DFT results

Task: estimate the DFT-r2SCAN result for Zr9Ta3Pd32Al14 (P4mm, no. 99).
Answer: net magnetic moment 0.00 μB per formula unit

Task: estimate the DFT-r2SCAN result for Ba3B2Se6 (R-3c, no. 167).
Answer: net magnetic moment 0.00 μB per formula unit

Task: estimate the r2SCANh result for Ti8O13 (R-3, no. 148).
Answer: net magnetic moment 0.00 μB per formula unit

Task: estimate the DFT-PBE result for Y2Fe (I4/mcm, no. 140).
Answer: net magnetic moment 0.00 μB per formula unit

Task: estimate the WC result for Mn2Fe3Al4 (P-3m1, no. 164).
Answer: net magnetic moment 6.35 μB per formula unit

Q: What does DFT-r2SCAN give for CsSc6Se8 (P2/m, no. 10)?
A: The net magnetic moment is 0.00 μB per formula unit.

Q: What does r2SCAN+rVV10 give for Cu2HgSnSe3S (Cm, no. 8)?
A: The net magnetic moment is 0.00 μB per formula unit.

Q: What does DFT-PBE give for cubic CrN (remark: not the ground state)?
A: The net magnetic moment is 2.03 μB per formula unit.